Calculated properties

Formula	Symmetry	Method	Remark	Energy relative to the P42/mnm phase [meV per atom]
Zr2N	P-3m1	hybrid DFT (HSE06)	doubtful: it includes the strain energy of another functional's geometry	44.05